C40 VSi2 (space group P6_422) by PET-OMat-S (machine-learned potential) -> unit cell volume 115.3 Å³, number of atoms in the cell 9
Ti2Ir2GaAl (space group P-6m2) by r²SCAN -> unit cell volume 88.68 Å³, number of formula units Z 1, volume per atom 14.78 Å³
φ-Mn3Al10 by r²SCAN -> unit cell volume 384.8 Å³, number of formula units Z 2
MgSnF6 (space group R-3) by PBEsol+D3 (remark: doubtful: it relaxed to a cell whose proportions differ from the given one's by over 8%) -> unit cell volume (hexagonal axes) 304.2 Å³, number of atoms in the cell 24
Na6CuCrF12 (space group R-3) by PBE+U -> unit cell volume (hexagonal axes) 835.8 Å³, number of formula units Z 3
CrVO4-type AlPO4 by GGA-PBEsol -> unit cell volume (Z = 4) 233.0 Å³
BaRhAsO6 (space group P-31c) by GGA-PBEsol -> unit cell volume 255.0 Å³, number of formula units Z 2
CuNbF6 (space group Fm-3m) by GGA-PBEsol -> unit cell volume (32 atoms) 532.4 Å³
ZrNbRe2 (space group Fm-3m) by r²SCAN -> unit cell volume 271.2 Å³, number of formula units Z 4
CaAg2Al (space group P6_3/mmc) by GGA-PBEsol -> unit cell volume (8 atoms) 165.1 Å³
LiPdCuAu (space group P4/nmm) by r²SCAN -> unit cell volume 109.9 Å³, number of formula units Z 2
Li2Al2TeSe3 (space group C2) by PET-OMAD-S (machine-learned potential) -> unit cell volume 390.4 Å³, number of formula units Z 2, volume per atom 24.40 Å³
ZrSnS4 (space group P-4m2) by GGA-PBEsol -> unit cell volume (6 atoms) 126.2 Å³
Ag16Ga8Al8OSe31 (space group P1) by HSEsol -> unit cell volume 1521 Å³, number of formula units Z 1
BAlN2 (space group P3m1) by RPBE -> unit cell volume (Z = 1) 33.97 Å³, volume per atom 8.492 Å³
La3Co (space group P63/mcm) by r²SCAN -> unit cell volume (Z = 2) 255.0 Å³
Na2NbOsO6 (space group R-3) by MACE-MPA-0 (machine-learned potential) -> unit cell volume (hexagonal axes) 358.9 Å³, number of atoms in the cell 30
Mg2Y (space group I4/mmm) by optB88-vdW -> unit cell volume (Z = 2) 157.5 Å³
AgIn3Sb2Te2 (space group P-4m2) by r2SCAN+rVV10 -> unit cell volume 273.1 Å³, number of formula units Z 1
Ba4LiZn (space group P4/mmm) by vdW-DF-cx -> unit cell volume 256.2 Å³, number of atoms in the cell 6
(SCl3)(ICl4) (space group P21/c) by r2SCAN+rVV10 -> unit cell volume (Z = 4) 985.3 Å³
FrFe2Cl7 (space group P-1) by r2SCAN+U -> unit cell volume 595.4 Å³, number of atoms in the cell 20
BeCr2O4 (space group Pnma) by r2SCAN+U -> unit cell volume 253.7 Å³, number of atoms in the cell 28
CaRhIn2 (space group Cmcm) by r²SCAN -> unit cell volume (Z = 4) 355.4 Å³
SiMoO5 (space group C2/c) by r²SCAN -> unit cell volume 350.4 Å³, number of formula units Z 4, volume per atom 12.52 Å³
cubic SrTiO3 by LDA -> unit cell volume (5 atoms) 57.73 Å³
La8Ir3 (space group R-3) by r²SCAN -> unit cell volume (hexagonal axes) 1095 Å³, number of atoms in the cell 33
galena (PbS) by r2SCANh -> unit cell volume (8 atoms) 212.2 Å³, volume per atom 26.52 Å³
Ba3Te2O9 (space group P6_3/mmc) by r²SCAN -> unit cell volume 429.8 Å³, number of formula units Z 2
BaAl2O4 (space group C2) by HSE -> unit cell volume 417.3 Å³, number of atoms in the cell 28
TmMgIn (space group P-62m) by r²SCAN -> unit cell volume 220.5 Å³, number of formula units Z 3, volume per atom 24.50 Å³
CsNaHgBi (space group R3m) by GGA-PBEsol -> unit cell volume (hexagonal axes, Z = 3) 479.2 Å³